Computed values

At the r2SCAN+rVV10 level, Na2Cd3Br8 (C2/m, #12) shows a cell volume V of 749.1 Å³ and a number of atoms in the cell of 26.